Calculations on HfMoS3Te (P3m1) with r2SCAN+D3(BJ) yield a unit cell volume (Z = 1) of 127.6 Å³ and a volume per atom of 21.27 Å³.